r2SCAN on a learned potential's paths run on diamond cubic Si (Fd-3m), Si migration by the vacancy mechanism, path: the easiest finished: migration barrier = 0.45 eV
RPA+ on HSE06's orbitals run on orthorhombic YF3, migration of the Fe interstitial, neutral charge state, unpaired electrons: 2 (remark: The lowest form's or the saddle's largest moves, in the smaller cell and then in HSE06, add up to over 0.8 Å, so HSE06's value is less sure; this method missed its lab check) finished: migration barrier (along [0 1 0]) = 0.20 eV